Calculated properties

AgCu4F8 (space group C2/m) by r2SCAN+U → total magnetic moment per formula unit 3.00 μB
BaLa2MnN5 (space group I4/mcm) by r²SCAN → net magnetic moment 0.05 μB/formula unit
VGa2Al (space group I4/mmm) by r2SCAN+rVV10 → total magnetization 0.00 μB per formula unit
Eu2ZnGe2OS6 (space group P-421m) by LDA (remark: in its own antiferromagnetic order) → total spin moment 0.00 μB per formula unit
U2Fe2C3 (space group C2/m) by r²SCAN → net moment 0.00 μB/formula unit
CaRu2C2 (space group Fddd) by r²SCAN → total spin moment 0.00 μB/formula unit
Li23PdTe12 (space group P-4m2) by r²SCAN → total spin moment 0.00 μB/formula unit
Si3H2Se (space group C2/m) by r2SCAN+rVV10 → total magnetization 0.00 μB per formula unit
Cr2TaO6 (space group Pbcn) by r2SCAN+U+rVV10 → magnetic moment 5.00 μB per formula unit
potassium tetraselenotungstate (space group Pnma) by HSE06 → net moment per formula unit 0.00 μB
Zr2Tc2C3 (space group C2/m) by GGA-PBEsol → total spin moment 0.00 μB per formula unit
Sr3Ga3N5 (space group P-1) by r²SCAN → total magnetic moment 0.00 μB per formula unit